| Formula | Symmetry | Method | Result |
|---|---|---|---|
| α-zinc orthosilicate | - | DFT (r2SCAN) | unit cell volume (hexagonal axes, 126 atoms) 1564 Å³ |
| trigonal GeHf₃O₈ | P3 | MACE-MPA-0 (machine-learned potential) | conventional cell volume 326.9 Å³; number of atoms in the cell 12 |
| Sr2ZrSnO6 | I4/m | SevenNet-l3i5+D3(BJ) (machine-learned potential) | volume of the conventional unit cell 276.7 Å³; number of atoms in the cell 20 |
| tetragonal V₂S₅ (divanadium pentasulfide) | I4/mmm | DFT (r2SCAN) | unit-cell volume (Z = 2) 404.5 Å³ |